Calculated properties

Compound	Space group	Method	Remark	Result
Ba(OH)₂·H₂O	Cm	DFT (r2SCAN)	-	unit cell volume (16 atoms) 163.5 Å³
Y₃ScO	Pm3̄m	DFT (r2SCAN)	-	cell volume V (5 atoms) 117.4 Å³
WRu	P4/mmm	DFT (PBE)	-	conventional cell volume 29.99 Å³; number of atoms in the cell 2; volume per atom 14.99 Å³
CsCl-type LaZn	-	hybrid DFT (HSE06)	-	cell volume 54.15 Å³; number of atoms in the cell 2
bcc V	-	DFT (PBE)	-	unit cell volume (2 atoms) 26.92 Å³
Cs₃SbSe₃	P2₁3	r2SCAN+rVV10	-	cell volume (Z = 4) 1172 Å³
FePt	Amm2	PET-OMat-S (machine-learned potential)	-	cell volume V (Z = 6) 168.9 Å³
Ti₃Rh₂Pd	P4/mmm	DFT (PBEsol)	-	volume of the conventional unit cell (Z = 1) 88.05 Å³
PdSnS₄	P2/m	DFT (LDA)	doubtful: it relaxed to a cell whose proportions differ from the given one's by over 8%	cell volume 110.6 Å³; number of atoms in the cell 6
CaLa₄MgAg₄	P4/m	DFT (r2SCAN)	-	volume of the unit cell 291.0 Å³; number of atoms in the cell 10
SrNi₄O₈	P1̄	r2SCAN+U	-	volume of the unit cell 163.3 Å³; number of atoms in the cell 13
Sc₂InN₃	P3̄m1	SevenNet-l3i5 (machine-learned potential)	-	volume of the conventional unit cell 72.20 Å³; number of atoms in the cell 6